When InN (P63mc) is measured, the band gap is 0.7 eV (300 K, direct). Within r2SCAN, wurtzite InN in P63mc (remark: doubtful: the gap is so narrow that the bands may be crossed or inverted) is found to have a calculated direct band gap of 0.075 eV.
ordered Mg0.5Zn0.5Se in R-3m (uniaxial [0001] strain of -2.4%) was studied in r2SCAN+rVV10, where its calculated direct band gap equals 1.103 eV.
HfPbSi2N4O2 in P1 was studied in HSE06@PBE, where its calculated direct band gap equals 2.643 eV.
Within GLLB-SC, SnPtS4 in P-3m1 is found to have a calculated direct band gap of 1.873 eV.